Computed values

At the DFT-r2SCAN level, CaLuIO$_6$ (P-31c) shows a hole mass (in the ab plane) of 5.2 m_e and a hole mass (along c) of 18 m_e.

At the r2SCAN+rVV10 level, CsKGeSe$_2$S (C2/m) shows a hole mass (along b) of 1.2 m_e, a hole mass (at 6° from the normal to the ab plane) of 2.1 m_e and a hole mass (at 6° from a) of 11 m_e.

According to r2SCAN+rVV10, C$_{14}$H$_{14}$O$_2$S$_2$ (P-1) has a hole mass (at 23° from [111]) of 1.7 m_e, a hole mass (at 23° from [1−1−1]) of 6.1 m_e and a hole mass (at 19° from c) of 11 m_e.

At the DFT-r2SCAN level, arsenopyrite-type RuSbS shows a hole mass (along b) of 0.71 m_e, a hole mass (at 9° from a) of 0.80 m_e and a hole mass (at 9° from the normal to the ab plane) of 1.5 m_e.

At the DFT-r2SCAN level, CuZnF$_4$ (C2/c) shows a hole mass (along b) of 17 m_e and a hole mass (at 3° from c) of 30 m_e.

According to r2SCAN+rVV10, C$_{15}$H$_{14}$N$_2$OSe (P-1) has a hole mass (at 14° from the normal to the ab plane) of 4.1 m_e, a hole mass (at 15° from a) of 10 m_e and a hole mass (at 8° from b) of 22 m_e.

At the r2SCAN+rVV10 level, (C$_{12}$H$_{14}$N$_2$)Br$_2$ (P-1) shows a hole mass (along [1−10]) of 2.1 m_e.

At the r2SCAN+U+rVV10 level, RbAgMnCl$_6$ (C2) shows a hole mass (along b) of 20 m_e and a hole mass (at 16° from [101]) of 28 m_e.

According to r2SCAN+rVV10, Cs$_2$Cd$_2$Po$_2$S (C2/m) has a hole mass (along b) of 0.27 m_e, a hole mass (at 7° from the normal to the ab plane) of 2.2 m_e and a hole mass (at 7° from a) of 3.5 m_e.

According to r2SCAN+U, LaCe$_2$O$_4$Br (P2/m) has a hole mass (normal to the ab plane) of 13 m_e, a hole mass (along b) of 26 m_e and a hole mass (along a) of 34 m_e.

At the DFT-r2SCAN level, ordered Ga$_{0.75}$Al$_{0.25}$P (I-42m) shows a hole mass (in the ab plane) of 0.46 m_e and a hole mass (along c) of 0.46 m_e.

According to DFT-r2SCAN, SrCu$_2$S$_2$ (I4$_1$/amd) has a hole mass (in the ab plane) of 0.68 m_e and a hole mass (along c) of 6.0 m_e.